First-principles data

We ran r2SCAN on KPbVO4 (Pnma) and found that its cell volume is 450.8 Å³, its number of atoms in the cell is 28 and its volume per atom is 16.10 Å³.
We ran PBEsol on MoVTi₂Si₄ (Pmm2) and found that its volume of the unit cell is 112.7 Å³ and its number of atoms in the cell is 8.
When Cu₂Mg₂Ca (I4/mmm) is calculated with PBEsol, the unit cell volume (Z = 2) is 200.6 Å³.
We ran SevenNet-l3i5+D3(BJ) (machine-learned potential) on ordered Sr₀.₅Ca₀.₅ZrO₃ (P4/mmm) and found that its conventional cell volume is 143.7 Å³, its number of atoms in the cell is 10 and its volume per atom is 14.37 Å³.
We ran PBEsol on Ta2Al3 (C2/m) and found that its volume of the conventional unit cell is 162.8 Å³, its number of atoms in the cell is 10 and its volume per atom is 16.28 Å³.
We ran SCAN on ordered Sn₀.₅Si₀.₂₅Ge₀.₂₅O₂ (Pmmm) and found that its unit-cell volume (12 atoms) is 124.7 Å³ and its volume per atom is 10.39 Å³.
We ran PBEsol on TiLiTe₂ (P-3m1) and found that its cell volume is 89.25 Å³ and its number of atoms in the cell is 4.
When PtNiCo₄ (C2) is calculated with r2SCAN, the unit cell volume is 277.7 Å³, the number of atoms in the cell is 24 and the volume per atom is 11.57 Å³.
We ran r²SCAN+D4 on BiCdO₂Cl (P2₁/m) and found that its unit cell volume is 186.8 Å³ and its number of formula units Z is 2.
We ran LC-ωPBE on Al₂In₂AsP₃ (P3m1) and found that its cell volume is 181.7 Å³, its number of formula units Z is 1 and its volume per atom is 22.72 Å³.
When SbBSeS₃ (P1) is calculated with r²SCAN+rVV10, the unit cell volume (72 atoms) is 1668 Å³.
When Pt₂Ru (P-3m1) is calculated with PBEsol, the conventional cell volume is 43.38 Å³, the number of formula units Z is 1 and the volume per atom is 14.46 Å³.
When Cd₄PbS₃Se₂ (C2/m) is calculated with PBEsol, the volume of the conventional unit cell is 437.4 Å³, the number of atoms in the cell is 20 and the volume per atom is 21.87 Å³.
When SnNi₂ (P6₃/mmc) is calculated with r2SCAN, the conventional cell volume (Z = 2) is 81.54 Å³.
When ZnK₄PAs (Cm) is calculated with PET-OMat-S (machine-learned potential), the unit cell volume is 507.5 Å³, the number of formula units Z is 2 and the volume per atom is 36.25 Å³.
When ilmenite-type SnMgO₃ (R-3) is calculated with MACE-MPA-0 (machine-learned potential), the volume of the conventional unit cell (hexagonal axes, 30 atoms) is 351.0 Å³.
When LiLuNiGe (F-43m) is calculated with PBEsol, the cell volume V (16 atoms) is 231.2 Å³.
We ran r²SCAN+D3(BJ) on ordered Hf₀.₂₅Zr₀.₇₅S₀.₇₅Se₁.₂₅ (P3m1) and found that its cell volume V (12 atoms) is 292.6 Å³.
We ran SevenNet-l3i5 (machine-learned potential) on NiLaSiN (P4/nmm) and found that its unit cell volume is 124.3 Å³, its number of atoms in the cell is 8 and its volume per atom is 15.54 Å³.
We ran PBEsol on Ti₂ZnMgO₆ (Cm) and found that its volume of the conventional unit cell is 230.0 Å³, its number of formula units Z is 2 and its volume per atom is 11.50 Å³.
When Al₂Tb₃Pr₃Br₆ (Fmmm) is calculated with r²SCAN+rVV10, the cell volume is 1667 Å³, the number of formula units Z is 4 and the volume per atom is 29.76 Å³.
When Fr2NiH4 (I4/mmm) is calculated with M06-SX, the volume of the unit cell (14 atoms) is 340.3 Å³ and the volume per atom is 24.30 Å³.
When SnF₄ (I4/mmm) is calculated with PET-MAD-S 1.6+D3(BJ) (machine-learned potential), the conventional cell volume is 129.9 Å³ and the number of formula units Z is 2.
When Co₂B (I4/mcm) is calculated with r²SCAN+rVV10, the volume of the unit cell is 102.5 Å³ and the number of atoms in the cell is 12.
When Ga₅Ba₄LiSe₁₂ (P-42₁c) is calculated with HSE06, the unit cell volume (44 atoms) is 1236 Å³ and the volume per atom is 28.10 Å³.
We ran GFN1-xTB (tight binding) on SnGe₄C₇ (P3m1) and found that its unit cell volume is 136.0 Å³ and its number of formula units Z is 1.
We ran r²SCAN+U on V₄Ta₂O₉ (Pbcn) and found that its volume of the unit cell is 672.6 Å³, its number of formula units Z is 4 and its volume per atom is 11.21 Å³.
When K₄TlCs₃S₄ (Pm) is calculated with PBEsol, the volume of the conventional unit cell (12 atoms) is 394.8 Å³.
When U₂MnK₂Te₆ (C2/m) is calculated with r²SCAN+rVV10, the volume of the unit cell is 806.5 Å³ and the number of atoms in the cell is 22.
When CdTlIr₄Sr₄Si₂ (I4mm) is calculated with vdW-DF3-opt1, the unit cell volume is 566.8 Å³ and the number of formula units Z is 2.
We ran PBE on Ir₅ZrTe₂ (I4/mmm) and found that its unit cell volume is 330.7 Å³, its number of formula units Z is 2 and its volume per atom is 20.67 Å³.
We ran r2SCAN on Li3PO4 (P-43m) and found that its unit cell volume is 75.73 Å³, its number of formula units Z is 1 and its volume per atom is 9.466 Å³.